We ran MACE-MPA-0 (machine-learned potential) on ordered In0.5Ga0.5P (#166) and found that its unit cell volume (hexagonal axes) is 562.0 Å³ and its number of atoms in the cell is 24.